First-principles data

Within PBEsol, NiAl2 (P-3m1) is found to have a unit cell volume of 40.51 Å³, a number of formula units Z of 1 and a volume per atom of 13.50 Å³. Within MACE-MPA-0 (machine-learned potential), TaNbMn2Ni4 (P4/mmm) is found to have a unit cell volume of 103.0 Å³ and a number of formula units Z of 1. Sb2Te3 (R-3m) was studied in PBE+D3(BJ), where its unit cell volume (hexagonal axes) equals 471.0 Å³ and its number of atoms in the cell equals 15. Within r2SCAN+rVV10, tetragonal rutile SnO2 is found to have a unit cell volume of 72.01 Å³ and a number of atoms in the cell of 6.